{"formula": "trigonal Te", "sg": "P3_121", "case": "holes", "xc": "r2SCAN + spin-orbit coupling", "remark": "The undoped crystal's own electrons and holes change the coefficient by 10 μV/K or more up to 10¹⁸ per cm³ at 300 K, up to 10¹⁹ at 600 K and up to 10²⁰ at 900 K, and the second set's often at heavier doping and lower temperature too. Those values hang on the gap, and on giving electrons and holes the same relaxation time. r2SCAN usually makes a gap too narrow. HSE06 gives these bands a gap of 0.37 eV", "highest power factor normalised by the relaxation time at 300 K with a Seebeck coefficient of magnitude no less than 100 microvolts per K [×10¹⁰ W/(m K² s)]": 16}
{"formula": "SnTeSe4", "sg": "P2/m", "case": "holes", "xc": "HSE06 + spin-orbit coupling", "maximum PF/τ at 300 K [×10¹⁰ W/(m K² s)]": 26, "maximum PF/τ at 600 K [×10¹⁰ W/(m K² s)]": 62, "maximum PF/τ at 900 K [×10¹⁰ W/(m K² s)]": 86}
{"formula": "potassium scandium oxide KScO2", "sg": "R-3m", "case": "holes", "xc": "HSE06 + spin-orbit coupling", "maximum PF/τ at 300 K [×10¹⁰ W/(m K² s)]": 24, "maximum PF/τ at 600 K [×10¹⁰ W/(m K² s)]": 52, "maximum PF/τ at 900 K [×10¹⁰ W/(m K² s)]": 67}
{"formula": "rubidium cadmium oxide Rb2CdO2", "sg": "Pbcn", "case": "n-type carriers", "xc": "r2SCAN + spin-orbit coupling", "maximum PF/τ at 300 K [×10¹⁰ W/(m K² s)]": 2.6, "maximum PF/τ at 600 K [×10¹⁰ W/(m K² s)]": 7.1, "maximum PF/τ at 900 K [×10¹⁰ W/(m K² s)]": 13}
{"formula": "SrCaZnN2", "sg": "I4mm", "case": "electrons", "xc": "r2SCAN + spin-orbit coupling", "remark": "The undoped crystal's own electrons and holes change the coefficient by 10 μV/K or more up to 10¹⁸ per cm³ at 900 K, and the second set's often at heavier doping and lower temperature too. Those values hang on the gap, and on giving electrons and holes the same relaxation time. r2SCAN usually makes a gap too narrow. HSE06 gives these bands a gap of 1.68 eV", "maximum PF/τ at 300 K [×10¹⁰ W/(m K² s)]": 24, "maximum PF/τ at 600 K [×10¹⁰ W/(m K² s)]": 61, "maximum PF/τ at 900 K [×10¹⁰ W/(m K² s)]": 90}
{"formula": "Cs2PtCl4", "sg": "P4/mmm", "case": "holes", "xc": "r2SCAN + spin-orbit coupling", "remark": "The holes are so heavy that they may hop rather than move in bands, which the calculation assumes", "maximum PF/τ at 300 K [×10¹⁰ W/(m K² s)]": 3.0, "maximum PF/τ at 600 K [×10¹⁰ W/(m K² s)]": 3.6, "maximum PF/τ at 900 K [×10¹⁰ W/(m K² s)]": 3.7}
{"formula": "magnesium cadmium oxide MgCdO2", "sg": "Cm", "case": "n-type carriers", "xc": "r2SCAN + spin-orbit coupling", "maximum PF/τ at 300 K [×10¹⁰ W/(m K² s)]": 2.1, "maximum PF/τ at 600 K [×10¹⁰ W/(m K² s)]": 5.8, "maximum PF/τ at 900 K [×10¹⁰ W/(m K² s)]": 11}
{"formula": "strontium tin telluride SrSn3Te4", "sg": "P4/mmm", "case": "n-type carriers", "xc": "HSE06 + spin-orbit coupling", "highest power factor normalised by the relaxation time at 300 K with a Seebeck coefficient of magnitude no less than 100 microvolts per K [×10¹⁰ W/(m K² s)]": 2.4}
{"formula": "CaLaCuSe2S", "sg": "Cmcm", "case": "holes", "xc": "HSE06 + spin-orbit coupling", "maximum PF/τ at 300 K [×10¹⁰ W/(m K² s)]": 6.3, "maximum PF/τ at 600 K [×10¹⁰ W/(m K² s)]": 24, "maximum PF/τ at 900 K [×10¹⁰ W/(m K² s)]": 40}
{"formula": "cubic Rb2KGaF6", "case": "n-type carriers", "xc": "r2SCAN + spin-orbit coupling", "maximum PF/τ at 300 K [×10¹⁰ W/(m K² s)]": 3.0, "maximum PF/τ at 600 K [×10¹⁰ W/(m K² s)]": 8.3, "maximum PF/τ at 900 K [×10¹⁰ W/(m K² s)]": 15}
{"formula": "calcium palladium oxide CaPd3O4", "sg": "Pm-3n", "case": "n-type carriers", "xc": "r2SCAN + spin-orbit coupling", "remark": "The undoped crystal's own electrons and holes change the coefficient by 10 μV/K or more up to 10²⁰ per cm³ at 300 K, up to 10²¹ at 600 K and up to 10²¹ at 900 K, and the second set's often at heavier doping and lower temperature too. Those values, of which some even have their sign reversed, hang on the overlap, and on giving electrons and holes the same relaxation time. r2SCAN can close a real gap", "maximum PF/τ at 300 K [×10¹⁰ W/(m K² s)]": 10, "maximum PF/τ at 600 K [×10¹⁰ W/(m K² s)]": 10, "maximum PF/τ at 900 K [×10¹⁰ W/(m K² s)]": 6.1}
{"formula": "calcium hafnium titanium oxide Ca2HfTiO6", "sg": "P2_1/c", "case": "n-type carriers", "xc": "r2SCAN + spin-orbit coupling", "maximum PF/τ at 300 K [×10¹⁰ W/(m K² s)]": 28, "maximum PF/τ at 600 K [×10¹⁰ W/(m K² s)]": 58, "maximum PF/τ at 900 K [×10¹⁰ W/(m K² s)]": 74}
{"formula": "gallium sulfide GaS", "sg": "R-3m", "case": "n-type carriers", "xc": "HSE06 + spin-orbit coupling", "maximum PF/τ at 300 K [×10¹⁰ W/(m K² s)]": 14, "maximum PF/τ at 600 K [×10¹⁰ W/(m K² s)]": 40, "maximum PF/τ at 900 K [×10¹⁰ W/(m K² s)]": 78}
{"formula": "InGaAs2", "sg": "I-42d", "case": "electrons", "xc": "HSE06 + spin-orbit coupling", "highest power factor normalised by the relaxation time at 900 K with a Seebeck coefficient of magnitude no less than 100 microvolts per K [×10¹⁰ W/(m K² s)]": 4.3}
{"formula": "Cs2PdI2Cl4", "sg": "I4/mmm", "case": "n-type carriers", "xc": "r2SCAN + spin-orbit coupling", "remark": "The undoped crystal's own electrons and holes change the coefficient by 10 μV/K or more up to 10¹⁹ per cm³ at 900 K, and the second set's often at heavier doping and lower temperature too. Those values hang on the gap, and on giving electrons and holes the same relaxation time. r2SCAN usually makes a gap too narrow. HSE06 gives these bands a gap of 1.30 eV", "highest power factor normalised by the relaxation time at 300 K with a Seebeck coefficient of magnitude no less than 100 microvolts per K [×10¹⁰ W/(m K² s)]": 21}
{"formula": "ytterbium zinc antimonide YbZn2Sb2", "sg": "P-3m1", "case": "n-type carriers", "xc": "r2SCAN + spin-orbit coupling", "remark": "The undoped crystal's own electrons and holes change the coefficient by 10 μV/K or more up to 10²⁰ per cm³ at 300 K, up to 10²¹ at 600 K and up to 10²¹ at 900 K, and the second set's often at heavier doping and lower temperature too. Those values hang on the overlap, and on giving electrons and holes the same relaxation time. r2SCAN can close a real gap", "maximum PF/τ at 300 K [×10¹⁰ W/(m K² s)]": 15, "maximum PF/τ at 600 K [×10¹⁰ W/(m K² s)]": 42, "maximum PF/τ at 900 K [×10¹⁰ W/(m K² s)]": 70}
{"formula": "LiCa2C3H", "sg": "P4/mbm", "case": "holes", "xc": "HSE06 + spin-orbit coupling", "maximum PF/τ at 300 K [×10¹⁰ W/(m K² s)]": 3.4, "maximum PF/τ at 600 K [×10¹⁰ W/(m K² s)]": 15, "maximum PF/τ at 900 K [×10¹⁰ W/(m K² s)]": 33}
{"formula": "Mg2AlTaN4", "sg": "Pmn21", "case": "electrons", "xc": "r2SCAN + spin-orbit coupling", "maximum PF/τ at 300 K [×10¹⁰ W/(m K² s)]": 5.1, "maximum PF/τ at 600 K [×10¹⁰ W/(m K² s)]": 16, "maximum PF/τ at 900 K [×10¹⁰ W/(m K² s)]": 27}
{"formula": "SiTe2", "sg": "I-42d", "case": "holes", "xc": "HSE06 + spin-orbit coupling", "highest power factor normalised by the relaxation time at 300 K with a Seebeck coefficient of magnitude no less than 100 microvolts per K [×10¹⁰ W/(m K² s)]": 2.9, "highest power factor normalised by the relaxation time at 600 K with a Seebeck coefficient of magnitude no less than 100 microvolts per K [×10¹⁰ W/(m K² s)]": 19}
{"formula": "holmium gold germanide HoAuGe", "sg": "P6_3mc", "case": "n-type carriers", "xc": "r2SCAN + spin-orbit coupling", "remark": "The undoped crystal's own electrons and holes change the coefficient by 10 μV/K or more up to 10²¹ per cm³ at 300 K, up to 10²¹ at 600 K and up to 10²¹ at 900 K, and the second set's often at heavier doping and lower temperature too. Those values hang on the overlap, and on giving electrons and holes the same relaxation time. r2SCAN can close a real gap. In the DFT code and without spin-orbit coupling, HSE06 gives these bands no gap", "maximum PF/τ at 300 K [×10¹⁰ W/(m K² s)]": 24, "maximum PF/τ at 600 K [×10¹⁰ W/(m K² s)]": 40, "maximum PF/τ at 900 K [×10¹⁰ W/(m K² s)]": 40}
{"formula": "praseodymium rhodium carbide PrRh3C", "sg": "Pm-3m", "case": "n-type carriers", "xc": "r2SCAN + spin-orbit coupling", "remark": "The undoped crystal's own electrons and holes change the coefficient by 10 μV/K or more up to 10²¹ per cm³ at 300 K, up to 10²¹ at 600 K and up to 10²¹ at 900 K, and the second set's often at heavier doping and lower temperature too. Those values hang on the overlap, and on giving electrons and holes the same relaxation time. r2SCAN can close a real gap. In the DFT code and without spin-orbit coupling, HSE06 gives these bands no gap", "maximum PF/τ at 300 K [×10¹⁰ W/(m K² s)]": 0.71, "maximum PF/τ at 600 K [×10¹⁰ W/(m K² s)]": 2.9, "maximum PF/τ at 900 K [×10¹⁰ W/(m K² s)]": 5.8}
{"formula": "RbGeCl3", "sg": "P2_1/m", "case": "n-type carriers", "xc": "HSE06 + spin-orbit coupling", "highest power factor normalised by the relaxation time at 300 K with a Seebeck coefficient of magnitude no less than 100 microvolts per K [×10¹⁰ W/(m K² s)]": 13}
{"formula": "ZnNi(CN)4", "sg": "P4_2/mcm", "case": "n-type carriers", "xc": "HSE06 + spin-orbit coupling", "maximum PF/τ at 300 K [×10¹⁰ W/(m K² s)]": 9.5, "maximum PF/τ at 600 K [×10¹⁰ W/(m K² s)]": 14, "maximum PF/τ at 900 K [×10¹⁰ W/(m K² s)]": 17}
{"formula": "barium palladium fluoride BaPdF4", "sg": "I4/mcm", "case": "n-type carriers", "xc": "r2SCAN + spin-orbit coupling", "maximum PF/τ at 300 K [×10¹⁰ W/(m K² s)]": 11, "maximum PF/τ at 600 K [×10¹⁰ W/(m K² s)]": 19, "maximum PF/τ at 900 K [×10¹⁰ W/(m K² s)]": 19}
{"formula": "C4H6AgN3O3S", "sg": "P-1", "case": "holes", "xc": "r2SCAN + spin-orbit coupling", "remark": "The holes are so heavy that they may hop rather than move in bands, which the calculation assumes", "maximum PF/τ at 300 K [×10¹⁰ W/(m K² s)]": 4.7, "maximum PF/τ at 600 K [×10¹⁰ W/(m K² s)]": 4.8, "maximum PF/τ at 900 K [×10¹⁰ W/(m K² s)]": 4.1}
{"formula": "gold indium tin sulfide AuInSnS3", "sg": "Cmcm", "case": "holes", "xc": "HSE06 + spin-orbit coupling", "maximum PF/τ at 600 K [×10¹⁰ W/(m K² s)]": 15, "maximum PF/τ at 900 K [×10¹⁰ W/(m K² s)]": 25}
{"formula": "orthorhombic BaSi2", "case": "n-type carriers", "xc": "HSE06 + spin-orbit coupling", "highest power factor normalised by the relaxation time at 300 K with a Seebeck coefficient of magnitude no less than 100 microvolts per K [×10¹⁰ W/(m K² s)]": 14}
{"formula": "silver magnesium indium fluoride AgMgInF6", "sg": "P4_2nm", "case": "holes", "xc": "HSE06 + spin-orbit coupling", "maximum PF/τ at 300 K [×10¹⁰ W/(m K² s)]": 28, "maximum PF/τ at 600 K [×10¹⁰ W/(m K² s)]": 29, "maximum PF/τ at 900 K [×10¹⁰ W/(m K² s)]": 25}
{"formula": "barium hafnium titanium oxide Ba2HfTiO6", "sg": "P4mm", "case": "n-type carriers", "xc": "HSE06 + spin-orbit coupling", "maximum PF/τ at 300 K [×10¹⁰ W/(m K² s)]": 6.0, "maximum PF/τ at 600 K [×10¹⁰ W/(m K² s)]": 21, "maximum PF/τ at 900 K [×10¹⁰ W/(m K² s)]": 45}
{"formula": "barium neodymium niobium oxide Ba2NdNbO6", "sg": "Fm-3m", "case": "n-type carriers", "xc": "r2SCAN + spin-orbit coupling", "maximum PF/τ at 300 K [×10¹⁰ W/(m K² s)]": 37, "maximum PF/τ at 600 K [×10¹⁰ W/(m K² s)]": 72, "maximum PF/τ at 900 K [×10¹⁰ W/(m K² s)]": 100}
{"formula": "lead zirconium fluoride PbZrF6", "sg": "Cmme", "case": "n-type carriers", "xc": "r2SCAN + spin-orbit coupling", "maximum PF/τ at 300 K [×10¹⁰ W/(m K² s)]": 18, "maximum PF/τ at 600 K [×10¹⁰ W/(m K² s)]": 29, "maximum PF/τ at 900 K [×10¹⁰ W/(m K² s)]": 34}
{"formula": "GaAl7N8", "sg": "Cm", "case": "holes", "xc": "r2SCAN + spin-orbit coupling", "highest power factor normalised by the relaxation time at 300 K with a Seebeck coefficient of magnitude no less than 100 microvolts per K [×10¹⁰ W/(m K² s)]": 7.0}